Formula & Symmetry & Functional & Site-resolved magnetic moment (Mn) [Bohr magnetons] \\
\hline
KNaMnS3 & Cmcm & r2SCAN+rVV10 & 2.87 \\